Task: estimate the r²SCAN+rVV10 result for Tm₂NiSn₆ (Cmmm).
Answer: cell volume 417.8 Å³ and number of formula units Z 2

Q: What does DFT (r2SCAN) give for Ti₂ZrMoGe₄ (C2/m)?
A: The cell volume is 285.2 Å³, the number of atoms in the cell is 16 and the volume per atom is 17.83 Å³.

Q: What does EAM (force field) give for TiTa₃Co₈ (P-4m2)?
A: The cell volume (Z = 1) is 156.4 Å³ and the volume per atom is 13.03 Å³.

Q: What does rVV10 give for zirconium tetrabromide (P2/c)?
A: The cell volume is 322.1 Å³ and the number of atoms in the cell is 10.

Q: What does r²SCAN+rVV10 give for C₆H₁₈F₂N₂Pd (C2/m)?
A: The cell volume (58 atoms) is 436.0 Å³ and the volume per atom is 7.517 Å³.

Task: estimate the optB88-vdW result for SeO2 (C2/c) (remark: doubtful: it relaxed to a cell whose proportions differ from the given one's by over 8%).
Answer: cell volume (12 atoms) 186.4 Å³ and volume per atom 15.54 Å³

Task: estimate the optB86b-vdW result for cesium hexafluorohafnate (P-3m1).
Answer: cell volume (Z = 1) 174.2 Å³ and volume per atom 19.36 Å³

Q: What does DFT (LDA) give for In₃AlB₂N₆ (P31m)?
A: The cell volume (12 atoms) is 129.5 Å³ and the volume per atom is 10.80 Å³.

Q: What does DFT (r2SCAN) give for LiSrH3 (P63/mmc)?
A: The cell volume is 328.8 Å³ and the number of atoms in the cell is 30.

Task: estimate the SevenNet-0 (machine-learned potential) result for ZnCdO₂ (P-4m2).
Answer: cell volume 58.34 Å³ and number of atoms in the cell 4

Q: What does DFT (PBE) give for TiAl₄ (C2/m)?
A: The cell volume (Z = 2) is 162.6 Å³.

Task: estimate the DFT (PBEsol) result for Co₂AgSn₄ (R-3m).
Answer: cell volume (hexagonal axes) 401.7 Å³ and number of formula units Z 3